Calculated properties

RbBaHgAs in F-43m, no. 216 / LDA (VWN) / calculated Eg^dir: 0.922 eV